1. C2 Na2 [I41/acd, #142]: DFT (r2SCAN) cell volume V 565.4 Å³, number of atoms in the cell 32